Calculated properties

monoclinic ordered BCl2I (Pm, No. 6) / r2SCAN+rVV10 / energy above hull (E_hull) 24 meV per atom / energy of cohesion 3.38 eV per atom / ρ 2.74 g/cm3 / formation enthalpy with spin-orbit coupling -0.775 eV per atom
4H-carborundum, Sc–Ga defect pair (Sc_Si–Ga_Si) / r²SCAN / pairing energy ((Ga_Si-Sc_Si)[0] formed from Ga_Si[0] + Sc_Si[0], positive means attraction) 0.22 eV / pairing energy ((Ga_Si-Sc_Si)[1-] formed from Ga_Si[1-] + Sc_Si[0], positive means attraction) 0.22 eV / pairing energy ((Ga_Si-Sc_Si)[2-] formed from Ga_Si[1-] + Sc_Si[1-], positive means attraction) -0.48 eV
apatite-type SVAP, F monovacancy (v_F) / DD-RSH-CAM / transition level ε(1+/0) measured from the VBM 5.17 eV
rhombohedral RbLi2PuCl6 (R-3, No. 148) / r2SCAN+U / absolute value of the spin moment μS at the Pu site (SOC included) 4.56 μ_B / total spin magnetic moment with spin-orbit coupling 4.86 μB per formula unit